DFT results

At the r2SCAN+rVV10 level, the (011) surface of LiVP2O7 [P21] (remark: may be polar) shows a surface energy of 0.90 J/m².
At the r2SCAN+rVV10 shifted to the HSE06 gap level, tetragonal Ba₅Bi₂OS [P4/mmm] shows a calculated onset above band gap of 0.04 eV, an onset of direct absorption at 10 per μm of 1.81 eV, a direct absorption at 589 nm of 16 per μm and an efficiency of an ideal solar cell 0.5 μm thick by direct absorption of 29.3 %.
At the HSE06 level, hexagonal PbHgSeTe [P6̄m2] shows a calculated band gap of 0.00 eV.
At the r2SCAN level, Cu3Ti2Nb2O12 [C2/m] shows an elastic constant (C44) of 88.3 GPa, an elastic constant (C55) of 155 GPa, an elastic constant (C66) of 87.3 GPa, an elastic constant (C15) of 1.6 GPa, an elastic constant (C25) of 0.3 GPa and an elastic constant (C35) of -3.4 GPa.
According to r2SCAN, monoclinic Ba₂P₂S₆ [P2₁/c] has a density of 3.32 g/cm³, an energy above competing phases of -65 meV/atom and a cohesive energy of 4.23 eV/atom.
At the r2SCAN level, triclinic DyMoO₄Br [P1̄] shows a nearest neighbours (Mo–O) of 1.74 Å, a nearest neighbours (Dy–O) of 2.27 Å and a nearest neighbours (Dy–Br) of 2.89 Å.
At the HSE06 level, tetragonal Cm₂GeMoO₈ [I4̄] shows a calculated least direct gap of 3.78 eV and a calculated band gap with spin-orbit coupling of 3.13 eV.
At the r2SCAN level, hexagonal Sr₂CoCuP₂ [P6̄m2] shows an elastic constant (C11) of 143 GPa, an elastic constant (C12) of 33.0 GPa, an elastic constant (C13) of 38.2 GPa, an elastic constant (C33) of 111 GPa and an elastic constant (C44) of 40.9 GPa.
At the MACE-MPA-0 (machine-learned potential) level, Zr5S4 [I4/m] shows an energy of formation of -1.29 eV per atom.
At the r2SCAN level, Zr2CoGa3 [P63/mmc] shows a states at the Fermi level of 0.40 per eV per atom.
According to PBEsol, CuSeO3 [P21/m] (on the lattice of AgSeO3) has a calculated band gap of 0.00 eV. In experiments on unstrained CuSeO3 (phase not stated), the band gap is 3.9 eV.
According to r2SCAN, Ti6Zn5In [Immm] has a mean Bader basin volume (Ti) of 12.5 Å³, a mean Bader basin volume (Zn) of 18.7 Å³ and a mean Bader basin volume (In) of 23.4 Å³.